First-principles data

Formula & Space group & Functional & Result \\
\hline
In$_6$I$_5$Cl & C2/m, monoclinic & r2SCAN+rVV10 & band centre from the valence band top (filled shells, Cl 3p) -3.80 eV \\
RbBaPS4 & Pnma & r2SCAN+rVV10 & band centre from the valence band top (filled shells, S 3p) -2.09 eV \\
RbLiGe$_2$Cl$_6$ & C2/c, monoclinic & r2SCAN+rVV10 & band centre from the valence band top (filled shells, Cl 3p) -2.18 eV \\
C6H10AuCl & P41 & r2SCAN+rVV10 & band centre from the valence band top (filled shells, Cl 3p) -2.02 eV \\
Ca$_2$GeTe$_3$ & Immm, orthorhombic & r2SCAN+rVV10 & band centre from the valence band top (filled shells, Te 5p) -1.70 eV \\
Ba$_2$SnS$_5$ & P2$_1$/c, monoclinic & r2SCAN+rVV10 & band centre from the valence band top (filled shells, S 3p) -1.98 eV \\
AcCuSeS & P21/c & DFT-r2SCAN & band centre from the valence band top (filled shells, Se 4p) -3.00 eV; electrons per atom (filled shells, S 3p) 4.7; band centre from the valence band top (filled shells, S 3p) -3.02 eV \\
TlCr3Se5 & C2/m & DFT-r2SCAN & band centre from the valence band top (filled shells, Se 4p) -2.99 eV \\
AgSbH$_2$Cl$_8$ & C2/m, monoclinic & r2SCAN+rVV10 & band centre from the valence band top (filled shells, H 1s) -6.02 eV; electrons per atom (filled shells, Cl 3p) 5.4; band centre from the valence band top (filled shells, Cl 3p) -2.82 eV \\
K$_2$SrPbCl$_6$ & P2$_1$/c, monoclinic & r2SCAN+rVV10 & band centre from the valence band top (filled shells, Cl 3p) -1.51 eV \\
Ag$_2$PbCl$_4$ & C2/m, monoclinic & r2SCAN+rVV10 & band centre from the valence band top (filled shells, Cl 3p) -2.54 eV \\
CsInBr$_4$ & Pnma, orthorhombic & r2SCAN+rVV10 & band centre from the valence band top (filled shells, Br 4p) -0.99 eV \\
AuGaS$_2$ & R$\bar{3}$m, rhombohedral & DFT-r2SCAN & band centre from the valence band top (filled shells, S 3p) -3.23 eV \\
AgPbBiSe$_3$ & P2$_1$/m, monoclinic & r2SCAN+rVV10 & band centre from the valence band top (filled shells, Bi 6s) -10.36 eV; electrons per atom (filled shells, Bi 6p) 2.3; electrons per atom (filled shells, Se 4p) 4.6; band centre from the valence band top (filled shells, Se 4p) -2.29 eV \\
FrCeAgS3 & Cmcm & r2SCAN+rVV10 & band centre from the valence band top (filled shells, S 3p) -1.86 eV \\
KAcTeSe & R3m, rhombohedral & r2SCAN+rVV10 & band centre from the valence band top (filled shells, Te 5s) -9.28 eV; electrons per atom (filled shells, Te 5p) 4.7; band centre from the valence band top (filled shells, Te 5p) -0.87 eV; electrons per atom (filled shells, Se 4p) 4.8; band centre from the valence band top (filled shells, Se 4p) -1.48 eV \\